{"compound": "gallium aluminum nitride GaAlN₂", "space_group": "P3m1", "system": "bands: hse06, direction: fastest, kelvin: 300, field: 300, length: 50, alpha: 0.52", "method": "ensemble Monte Carlo (on r²SCAN's valleys corrected by HSE06, with an input set by hand)", "remark": "with an input chosen by hand", "mean velocity of electrons over their first 50 nm at 300 kV/cm [10⁷ cm/s]": 2.74, "electron mobility along the field by Monte Carlo [cm²/(V s)]": 1500}